Q: What does r²SCAN with HSE06 band edges give for vanadium incorporated on the zinc sublattice in tetragonal Zn2SeS [#115]?
A: The zero phonon line (hole capture at charge 0) is 1.55 eV, the relaxation energy (hole capture at charge 0) is 0.44 eV, the mean phonon energy (hole capture at charge 0) is 28 meV, the lower bound on the Huang Rhys factor (hole capture at charge 0) is 15.6, the classical barrier to nonradiative capture (hole capture at charge 0) is 0.70 eV and the emission peak if radiative (hole capture at charge 0) is 1.11 eV.

Task: estimate the r²SCAN with HSE06 band edges result for a N(O) center in orthorhombic strontium tellurate [#60] (crystallographic site 8d, x/a = 0.19, y/b = 0.46, z/c = 0.57).
Answer: zero phonon line (hole capture at charge -1) 2.29 eV, relaxation energy (hole capture at charge -1) 1.12 eV, mean phonon energy (hole capture at charge -1) 49 meV, lower bound on the Huang Rhys factor (hole capture at charge -1) 22.9, classical barrier to nonradiative capture (hole capture at charge -1) 0.30 eV and emission peak if radiative (hole capture at charge -1) 1.17 eV